Calculated properties

## KLaZn2O4 (space group P-3m1, no. 164)
r2SCAN results
magnetization M: 0.00 Bohr magnetons per atom

## manganite (MnO(OH))
r2SCAN+rVV10 results
magnetization M: 0.00 Bohr magnetons per atom